| Crystal | Space group | Theory | Remark | Total magnetic moment [μB/formula unit] |
|---|---|---|---|---|
| Mn3FeV2Al2 | Fmmm | optPBE-vdW | doubtful; another spin order may be lower | 2.87 |
| clinoenstatite-type magnesium metagermanate | - | r2SCAN+rVV10 | - | 0.00 |
| h-YFO | P6_3/mmc | PBE | - | 0.00 |
| MgTcO3 | R-3 | r2SCAN | - | 0.00 |
| NaTmTi2O6 | Pmn2_1 | r2SCAN+rVV10 | 4f moments left out | 0.00 |
| NaCuMnSe3 | P2_1/m | r2SCAN | - | 3.2 |
| Co2(TeO3)F2 | Pnma | r2SCAN+U | - | 0.00 |
| Lu4O5 | P-3 | r2SCAN | - | 0.00 |
| Si39C41 | I-4m2 | r2SCAN | - | 0.00 |
| Sr2FeRuO6 | C2/m | r2SCAN+U | - | 0.00 |
| TiCo6Ge6 | P6/mmm | r2SCAN | the magnetic order is undecided | 0.96 |
| Pt4Ni6LiAu | I4/mmm | HSE12s | another spin order may be lower | 7.54 |
| LiMn3Cl8 | C2/m | r2SCAN+U+rVV10 | - | 14.00 |
| BP3N6 | P2_1 | r2SCAN | - | 0.00 |
| V5Ni2Ge | Pmm2 | r2SCAN | - | 0.00 |
| GdY3Ni4 | Pm | r2SCAN | - | 7.47 |
| NiO | R-3m | r2SCAN | - | 0.00 |
| Ce3MnBi5 | P6_3/mcm | r2SCAN | - | 6.81 |
| Pd3Pb2Te2 | Pmmn | r2SCAN+rVV10 | - | 0.00 |
| NaMnBi | P6_3mc | r2SCAN+rVV10 | - | 0.00 |
| Ba2Sc3Rh9 | P4/mmm | r2SCAN | the magnetic order is undecided | 0.70 |
| MnIr3Ga4 | Im-3m | PBEsol | not the ground state | 1.02 |
| Sr3Ca(O2)4 | I4/mcm | r2SCAN | - | 0.00 |
| WRuCoAl | Pmmm | BEEF-vdW | another spin order may be lower | 1.67 |